Simulation summary

Task: estimate the r²SCAN result for BaYPd4 (F-43m).
Answer: average DOS within approximately ±0.2 eV of the Fermi level 0.593 states/eV per atom

Task: estimate the r2SCAN+rVV10 result for Nb2OsNiSn2 (I-42d).
Answer: electron effective mass m* 0.74 m0

Task: estimate the r2SCAN+rVV10 result for Rb3ScBi2 (Ibam).
Answer: mean Bader atomic volume of rubidium 34.8 Å3, mean Bader atomic volume of scandium 15.0 Å3 and mean Bader atomic volume of bismuth 70.3 Å3

Q: What does r2SCAN+DMFT at 600 K give for Na2CoSe2 (Ibam) (double counting: following, kelvin: 600)?
A: The relative DMFT spectral weight of the magnetic ions at the poorer gap edge (taken as 0 for no gap or a gap set by a wide band) is 53 %.